DFT results

[HSE06] orthorhombic AgAsS4Sn [Imma]: optical dielectric constant = 9.03, refractive index = 3.00, Δn = 0.213, reflectance R (hν < Eg) = 0.251, optical polarizability = 27.0 Å³ per formula unit
[r²SCAN] tetragonal CaGe3Ir [I4mm]: density of states at the Fermi energy including spin-orbit interaction = 0.33 per eV per atom
[HSE06] tetragonal B2MgN4Si [I-42m]: calculated minimum direct energy gap = 4.317 eV
[r²SCAN+D3(BJ)] LiIrBi2O6 [R3], neutral O interstitial, 30-atom cell: near-Fermi-level density of states (DOS, window half-width ≈ 0.4 eV) = 0.371 states/eV per atom
[r²SCAN with hybrid band edges] a-Ta0.6Si0.4O2.3–4H-SiC interface (remark: a learned potential made the glass; this method failed a lab check: barrier for electrons): conduction band offset ΔEc (positive if lower in the semiconductor) = 0.847 eV
[r²SCAN] trigonal EuGa2O8Si2 [P-3], T/K = 300: κL along a in a single 100 nm grain = 2.3 W/mK, phonon thermal conductivity in the b direction inside one 100 nm grain = 2.3 W/mK, c-axis lattice thermal conductivity of a single 100 nm grain = 1.8 W/mK
[MACE-MPA-0+D3(BJ) (machine-learned potential)] trigonal ordered In0.5Ga0.5Se [P3m1]: bulk elastic modulus = 31 GPa
[r²SCAN with HSE06 band edges] NZP-type O12P3RbZr2, scandium-for-zirconium substitution (remark: further charges may be stable): number of unpaired electrons (q = 0) = 1, number of unpaired electrons (q = -1) = 0.00
[r²SCAN] Hf2WGa2 [P4/mbm]: DOS at the Fermi level = 0.48 per eV per atom
[r²SCAN+rVV10] triclinic Cl3F2SbTl2 [P-1]: 6s-projected electron count per Tl site in the occupied bands = 2.0, thallium 6s band centre (filled states only, valence band top at zero) = -3.34 eV, 6p-projected electron count per Tl site in the occupied bands = 0.5, thallium 6p band centre (filled states only, valence band top at zero) = -3.13 eV, 5s-projected electron count per Sb site in the occupied bands = 1.7, antimony 5s band centre (filled states only, valence band top at zero) = -6.84 eV
[r²SCAN+rVV10] K2LaBiS4 [P2/m]: E above hull = 0.0 meV atom⁻¹, cohesive energy of the solid = 4.19 eV per atom, density = 4.15 g cm⁻³, spin-orbit-corrected formation energy per atom = -1.534 eV per atom
[r²SCAN] orthorhombic B2CeRu [Pnma]: interband imaginary permittivity ε″ at 3 eV = 19, interband imaginary permittivity ε″ at 5 eV = 11
[r²SCAN] trigonal MgSSeZn [P3m1], T/K = 300: cutoff frequency for 50% of the phonon heat transport in 100 nm grains = 77 cm^-1, cutoff frequency for 90% of the phonon heat transport in 100 nm grains = 162 cm^-1
[r²SCAN+rVV10 with HSE06 band edges] Pmmn Cu3Sn (001)/F-43m AlP (100) stack, lattice match 2 (remark: this method failed a lab check: a barrier's change between two metals on one substrate): Ec − EF at the interface = 0.597 eV, EF − Ev at the interface = 1.67 eV
[r²SCAN] cubic Ru4Sc11 [Fm-3m]: one-dimensional rms displacement of Sc atoms at 0 K = 0.050 Å, one-dimensional rms displacement of Ru atoms at 0 K = 0.042 Å
[r²SCAN] hexagonal Li2Pt [P6/mmm]: (ρλ)_max (worst transport axis) = 26.3 ×10⁻¹⁶ Ω m²
[r²SCAN+rVV10] rhombohedral BrLa5S4 [R-3m]: average volume per atom = 26 Å3/atom
[HSE06] Si2N2O [Cmc21], N on O's site next to N on O's site (remark: shallow levels aren't counted): q_max (most positive stable charge) = 2 e, minimum stable defect charge q = -2 e
[r²SCAN] tetragonal AgGa3Pt4Y2 [P-4m2] (remark: metallic, and in good metals electrons carry most of the heat): ratio of bulk modulus to shear modulus = 4.98, longitudinal wave velocity = 3.90 km/s, vt = 1.55 km/s, mean sound velocity vm = 1.76 km/s, characteristic Debye temperature Θ = 197 K, theoretical minimum κL = 0.55 W/mK
[r²SCAN+rVV10 with HSE06 band edges] Ir (001) in contact with ZnO (10−10): Ec − EF at the interface = 0.483 eV; vs observed: Ir on ZnO: Schottky barrier for electrons 0.64 eV ((000-1) face, O-polar, ideality factor 1.36, I-V)
[r²SCAN] cubic CoH6NaSr [F-43m]: bulk elastic modulus = 42 GPa
[r²SCAN] Sr6YSc(BO3)6 [R-3]: one-dimensional rms displacement of Sr atoms at 0 K = 0.041 Å, one-dimensional rms displacement of Y atoms at 0 K = 0.036 Å, one-dimensional rms displacement of Sc atoms at 0 K = 0.040 Å, one-dimensional rms displacement of B atoms at 0 K = 0.053 Å, one-dimensional rms displacement of O atoms at 0 K = 0.060 Å
[r²SCAN] Ba5ZnIn4 [P4/mmm]: DOS at the Fermi level = 0.77 per eV per atom
[r²SCAN with spin–orbit coupling] tetragonal AlCuSe4Zn2 [I-42m]: thermoelectric power of the undoped crystal parallel to the a axis at 900 K = -667 μV/K, Seebeck coefficient Sc of the undoped material at 900 K = -648 μV/K
[r²SCAN] tetragonal GaIr2SiY [P4/nmm], 193Ir Mössbauer resonance: mean isomer shift δ with respect to metallic iridium = 0.68 mm/s
[r²SCAN] In5Ga [Cmmm]: 4p-projected electron count per Ga site in the occupied bands = 1.7, centroid of the occupied Ga 4p PDOS (EF = 0) = -3.39 eV
[r²SCAN] antiperovskite AlCe3N: density = 6.39 g cm⁻³, formation energy with respect to competing phases = -25 meV atom⁻¹, cohesive energy of the solid = 4.94 eV per atom, Fermi-level density of states = 0.87 per eV per atom
[HSE06] monoclinic ordered Ga0.75Al0.25N [Pm], (011) facet, terminated by GaAlN2 over Ga2N2, from the bulk band edges: surface ionization energy = 6.4 eV
[r²SCAN] cubic B6GaMn22 [F-43m]: enthalpy of formation = -0.1 eV per atom
[HSE06] monoclinic HfO2, tin-for-hafnium substitution adjacent to a calcium-for-hafnium substitution (remark: the host may rearrange around Ca_Hf–Sn_Hf(0)): transition level (2-/0) above Ev = 1.32 eV, transition level (2-/0) below Ec = 4.36 eV
[r²SCAN+rVV10] tetragonal Pb4S5Sn [I4/mmm]: mn* parallel to the (001) plane = 0.17 m₀, electron effective mass me* along the c direction = 0.16 m₀
[HSE06] monoclinic CCrK2O7P [P21/m]: size of the largest magnetic moment inside any chromium atomic sphere = 2.49 Bohr magnetons